Computed values

| Compound | Symmetry | Functional | Theoretical density [g/cm³] | Formation energy ΔEcp relative to the most competing phases [meV per atom] | Cohesive energy of the solid [eV per atom] |
|---|---|---|---|---|---|
| Li2MgSiO4 | P21/c | r2SCAN meta-GGA | 2.59 | -20 | 5.43 |